Cs₂Pd₃Se₄ (Fmmm), T = 300 K by r2SCAN+rVV10 => median speed of the phonons responsible for heat conduction along the hardest heat-flow direction 0.85 km/s, τ_median of heat carriers along the axis of smallest κ 23 ps
Tb2S3 (Pnma), at 600 K by DFT-r2SCAN => median group speed of heat-carrying modes in the direction of best heat conduction 1.7 km/s, median heat-carrier lifetime in the most thermally conductive direction 3.3 ps
CrVS₄ (P6̄m2), T = 600 K by r2SCAN+rVV10 => median group speed of heat-carrying modes in the direction of best heat conduction 3.3 km/s, median heat-carrier lifetime in the most thermally conductive direction 8.0 ps
Ag₂CdO₄ (I4₁/amd), T = 300 K by DFT-r2SCAN => median speed of the phonons responsible for heat conduction along the hardest heat-flow direction 1.3 km/s, τ_median of heat carriers along the axis of smallest κ 49 ps
NaLa₂(CO₃)₃F (P6̄m2), T = 300 K by DFT-r2SCAN => median group velocity of heat-carrying phonons 2.6 km/s
CrPS4 (P-1), at 600 K by r2SCAN+rVV10 => median group speed of heat-carrying modes in the direction of best heat conduction 3.2 km/s, median heat-carrier lifetime in the most thermally conductive direction 4.7 ps
AuBr (P4₂/ncm), T = 300 K by r2SCAN+rVV10 => median group speed of heat-carrying modes in the direction of best heat conduction 0.83 km/s, median heat-carrier lifetime in the most thermally conductive direction 2.6 ps
WMoSe₂S₂ (P3m1), T = 600 K by r2SCAN+rVV10 => median speed of the phonons responsible for heat conduction along the hardest heat-flow direction 1.4 km/s, τ_median of heat carriers along the axis of smallest κ 61 ps
BaAl₂S₄ (Cccm), T = 300 K by r2SCAN+rVV10 => median speed of the phonons responsible for heat conduction along the hardest heat-flow direction 2.0 km/s, τ_median of heat carriers along the axis of smallest κ 19 ps
BaCr₂S₄ (Pmmn), T = 600 K by DFT-r2SCAN => median group speed of heat-carrying modes in the direction of best heat conduction 2.3 km/s, median heat-carrier lifetime in the most thermally conductive direction 3.8 ps
Ba₂ScAlSe₅ (Cmc2₁), T = 600 K by r2SCAN+rVV10 => median group speed of heat-carrying modes in the direction of best heat conduction 1.4 km/s, median heat-carrier lifetime in the most thermally conductive direction 4.0 ps
BaLaCuS₃ (Pnma), T = 300 K by r2SCAN+rVV10 => median speed of the phonons responsible for heat conduction along the hardest heat-flow direction 1.7 km/s, τ_median of heat carriers along the axis of smallest κ 13 ps
LiRhS₂ (P3̄m1), T = 300 K by DFT-r2SCAN => median group speed of heat-carrying modes in the direction of best heat conduction 3.1 km/s, median heat-carrier lifetime in the most thermally conductive direction 6.5 ps
BaAl₂Se₂S₂ (Cccm), T = 300 K by r2SCAN+rVV10 => median speed of the phonons responsible for heat conduction along the hardest heat-flow direction 1.6 km/s, τ_median of heat carriers along the axis of smallest κ 17 ps
BaSb₂O₆ (P3̄1m), T = 300 K by DFT-r2SCAN => median speed of the phonons responsible for heat conduction along the hardest heat-flow direction 1.6 km/s, τ_median of heat carriers along the axis of smallest κ 15 ps
Ga2AlAsTe3 (Cm), at 300 K by r2SCAN+rVV10 => median group speed of heat-carrying modes in the direction of best heat conduction 1.4 km/s, median heat-carrier lifetime in the most thermally conductive direction 20 ps